{"formula": "Sr3In4Ge2", "sg": "C2/m", "xc": "r²SCAN", "K0 [GPa]": 40}
{"formula": "triclinic copper tungstate", "xc": "r²SCAN", "K0 [GPa]": 117, "experiment": "bulk modulus 139 GPa"}
{"formula": "In₂SnSbTe₄", "sg": "P2/m, no. 10", "xc": "r2SCAN+rVV10", "K0 [GPa]": 45}
{"formula": "Sn₇WO₁₆", "sg": "R3̄, no. 148", "xc": "r²SCAN", "K0 [GPa]": 212}
{"formula": "In₃CrO₆", "sg": "R3̄, no. 148", "xc": "r2SCAN+U", "K0 [GPa]": 179}
{"formula": "Lu11Y5O24", "sg": "C2", "xc": "r²SCAN", "K0 [GPa]": 160}
{"formula": "Mg7Zn2", "sg": "P-3m1", "xc": "r²SCAN", "K0 [GPa]": 44}
{"formula": "Hf₂CoNiIr₂Al₂", "sg": "P4̄m2, no. 115", "xc": "r²SCAN", "K0 [GPa]": 199}
{"formula": "La3Al2Ge2", "sg": "Immm", "xc": "r²SCAN", "K0 [GPa]": 66}
{"formula": "Mn7SiO12", "sg": "I41/acd", "xc": "r2SCAN+U, Reuss's bound at 300 K", "K0 [GPa]": 174}
{"formula": "K₃BrCl₂", "sg": "P3̄m1, no. 164", "xc": "r²SCAN", "K0 [GPa]": 18}
{"formula": "NbW₃Mo₂", "sg": "Imma, no. 74", "xc": "r²SCAN", "K0 [GPa]": 279}
{"formula": "ScMn₆Ga₆", "sg": "Imm2, no. 44", "xc": "r²SCAN", "K0 [GPa]": 85}
{"formula": "Ca₂FeO₃Br", "sg": "P4/nmm, no. 129", "xc": "r2SCAN+U+rVV10", "K0 [GPa]": 56}
{"formula": "Co2Al9", "sg": "P21/c", "xc": "r²SCAN", "K0 [GPa]": 116}
{"formula": "TmCr₄Al₈", "sg": "I4/mmm, no. 139", "xc": "r²SCAN", "K0 [GPa]": 99}